Task: estimate the PBEsol result for a neutral Se vacancy (next to 1 Al, 1 In and 1 Zn) in Zn3InAlSe6 [R3] (33-atom cell).
Answer: theoretical largest energy gap near the Fermi level 1.348 eV and theoretical gap between the highest occupied and lowest unoccupied levels 1.348 eV

Task: estimate the r2SCAN+D3(BJ) result for a F atom occupying an O lattice site in IrK4O4 [C2/m, no. 12] (1 of 16 replaced) (remark: doubtful).
Answer: theoretical largest energy gap near the Fermi level 0.719 eV and theoretical gap between the highest occupied and lowest unoccupied levels 0.719 eV

Task: estimate the HSE06 result for CdHg3S8Zn4 [P3m1, no. 156].
Answer: theoretical largest energy gap near the Fermi level 1.274 eV and theoretical gap between the highest occupied and lowest unoccupied levels 1.274 eV

Q: What does DD-RSH-CAM give for a Sn atom occupying a Ge lattice site (site 2 of 2) in Ge2Si5 [I-4m2, no. 119] (25% Sn substitution)?
A: The theoretical largest energy gap near the Fermi level is 0.592 eV and the theoretical gap between the highest occupied and lowest unoccupied levels is 0.592 eV.